We ran r2SCAN+rVV10 on non-crystalline Zn₀.₄₆In₀.₃₁Zr₀.₂₃O₁.₃₈ (remark: a learned potential made the glass; this method failed its lab check; its conductivities tend to be low) and found that its Allen-Feldman thermal conductivity at 600 K is 0.983 W/m·K. When InPO4 (space group I41/amd) is calculated with r2SCAN, the electron effective mass for density of states calculations is 0.37 m_e, the effective density of states for electrons at T = 300 K is 5.6e+18 cm⁻³, the ΔE to next CB is 1.67 eV, the hole effective mass mh* is 3.5 m_e, the density of states effective mass of holes is 5.1 m_e and the effective density of states for holes at T = 300 K is 2.9e+20 cm⁻³. We ran r2SCAN+rVV10 on monoclinic C₂H₉Ag₂N₂S₃Sb (space group Pc, No. 7) and found that its minimum nitrogen–hydrogen bond distance d_min is 1.02 angstrom, its minimum carbon–hydrogen bond distance d_min is 1.09 angstrom, its minimum hydrogen–sulfur bond distance d_min is 2.35 angstrom, its minimum antimony–sulfur bond distance d_min is 2.43 angstrom and its minimum silver–sulfur bond distance d_min is 2.45 angstrom. When cubic Tl₃SbBr₆ (space group Fm-3m, No. 225) is calculated with LDA (VWN), the calculated minimum direct energy gap is 0.794 eV. We ran SCAN+rVV10 on tellurantimony (Sb₂Te₃) (+3.38% [1-100]/[0001] shear strain) and found that its strain energy per atom is 2.519 meV per atom and its shear stress is 0.682 GPa. We ran r2SCAN on a neutral Se vacancy defect (v_Se) (site 2 of 3) in monoclinic Y₆CSe₅ (space group C2/m, No. 12) (36-site supercell, all Δμ = 0 relative to the elemental phases) and found that its defect formation enthalpy ΔHf is 4.5 eV. We ran r2SCAN with spin–orbit coupling on hexagonal NbMnB₄ (space group P6/mmm, No. 191) and found that its local orbital moment on Nb for spin quantisation along the c axis is -0.003 μ_B and its orbital contribution to the Nb magnetic moment with spins oriented along the a axis is 0.000 μ_B. We ran r2SCAN with spin–orbit coupling on n-type conduction in monoclinic Sr₂Ag₂ZrS₅ (space group C2/m, No. 12) (remark: The undoped crystal's own electrons and holes change the coefficient by 10 μV/K or more up to 10¹⁸ per cm³ at 600 K and up to 10¹⁹ at 900 K, and the second set's often at heavier doping and lower temperature too. Those values hang on the gap, and on giving electrons and holes the same relaxation time. r2SCAN usually makes a gap too narrow. HSE06 gives these bands a gap of 1.16 eV) and found that its S (900 K, doping 1e+18 cm⁻³) is -191 uV/K, its S (900 K, doping 1e+19 cm⁻³) is -379 uV/K, its S (900 K, doping 1e+20 cm⁻³) is -229 uV/K and its S (900 K, doping 1e+21 cm⁻³) is -61 uV/K. When trigonal K₂Al₂Sb₂O₇ (space group P-3m1, No. 164) (absolute temperature 300 K) is calculated with r2SCAN, the volumetric specific heat at constant volume is 1.84 MJ/(m³ K). When monoclinic LuY₁₅O₂₄ (space group C2, No. 5) is calculated with r2SCAN, the electronic contribution to the dielectric constant is 3.76, the lattice contribution to the static dielectric constant is 9.02, the index of refraction is 1.94, the n_max − n_min is 0.002, the reflectivity below the band gap is 0.102 and the optical polarizability is 68.0 Å³ per formula unit. We ran r2SCAN on monoclinic Ca₂Rh₂Zn₃ (space group C2/m, No. 12) and found that its interband contribution to ε2 at 0.5 eV is 100, its interband contribution to ε2 at 0.75 eV is 49, its interband contribution to ε2 at 1 eV is 24, its interband contribution to ε2 at 1.25 eV is 18, its interband contribution to ε2 at 1.5 eV is 16 and its interband contribution to ε2 at 2 eV is 12. We ran r2SCAN+rVV10 on trigonal MgSb₄Te₇ (space group P-3m1, No. 164) (absolute temperature 300 K) and found that its median free path of the heat carriers is 11 nm, its thermal-conductivity-weighted median phonon group velocity is 1.3 km/s and its median heat-carrier lifetime is 8.2 ps. When Fe3(PO4)2(OH)2 (space group P21/c) is calculated with r2SCAN+U, the conduction-band effective mass along b is 12 m_e and the electron effective mass along the a axis is 14 m_e. We ran r2SCAN+rVV10 on tetragonal Cs₃Nb₂OCl₁₀ (space group I4/mmm, No. 139) and found that its Vzz(Nb) is -12.9 ×10²¹ V/m², its EFG asymmetry parameter η at the Nb site is 0.87, its Nb NQCC (absolute value) is 99.6 MHz, its highest ν_NQR(Nb) is 15.5 MHz, its Vzz(O) is 0.30 ×10²¹ V/m² and its EFG asymmetry parameter η at the O site is 0.38. We ran r2SCAN+rVV10 on CsSrBi (space group P4/nmm) and found that its minimum strontium–bismuth bond distance d_min is 3.38 angstrom and its minimum cesium–bismuth bond distance d_min is 3.87 angstrom. When monolayer Bi₂Te₂Se stacked on monolayer PtSSe is calculated with r2SCAN+rVV10 with HSE06 band edges (remark: this method failed a lab check: barrier for holes), the valence band lineup (PtSSe measured from Bi₂Te₂Se) is -0.307 eV.